Simulation summary

Compound	Symmetry	Method	Result
LaYAl2O6	P4/mmm	LAK	cell volume V 106.2 Å³; number of formula units Z 1
Sc$_{8}$BiSbTe$_{6}$	Fmm2, orthorhombic	r²SCAN	cell volume V (64 atoms) 1669 Å³